r2SCAN meta-GGA run on cubic Pd7 Te1 in Fm-3m, (111) slab (remark: on the Pd side of (111), with the saddle 0.72 eV below the gas) finished: DFT-r2SCAN reaction barrier for H2S dissociation starting from the free molecule and clean surface = 0.00 eV
the study of a molecule's splitting in DFT (r²SCAN, on a path from the gas that only a learned potential relaxed) run on A15 V3Pd in Pm-3n, (100) surface (remark: on the V2Pd side of (100)) finished: DFT-r2SCAN reaction barrier for H2S dissociation starting from the free molecule and clean surface = 0.00 eV